Simulation summary

1. ZrTaV$_{2}$Ge$_{2}$ [P4mm, #99]: r²SCAN volume scaling exponent of the magnetic moment 9.13, inverse volume compressibility 164 GPa